When the (0 0 1) surface of elemental silicon (Si) (space group C2/m) (H-capped slab of thickness 12.5 Å) is calculated with DFT (PBEsol), the surface energy relative to the bulk and H2 molecules is 0.121 J/m².